First-principles data

At the r2SCAN level, Y2Co5B4 in Fmmm shows a formation energy from the elements of -0.45 eV/atom. According to r2SCAN, tetragonal Co5Mo3 in P4/mmm, no. 123 (remark: not the ground state) has a formation energy from the elements of 0.16 eV/atom. According to r2SCAN, orthorhombic VOsB4 in Pmma, no. 51 has a formation energy from the elements of -0.42 eV/atom. According to r2SCAN, LaHf2NbN4 in P21/m has a formation energy from the elements of -1.67 eV/atom. At the LDA level, trigonal Li3Lu2ScTe6 in P-31m, no. 162 shows a formation energy from the elements of -1.25 eV/atom. According to r2SCAN, orthorhombic Pd6In5Sn in Cmmm, no. 65 has a formation energy from the elements of -0.53 eV/atom. At the rev-vdW-DF2 level, KNaYScSe4 in P2/m shows a formation energy from the elements of -1.72 eV/atom. At the r²SCAN+rVV10 level, monoclinic PtWSe3 in P21/c, no. 14 shows a formation energy from the elements of -0.45 eV/atom.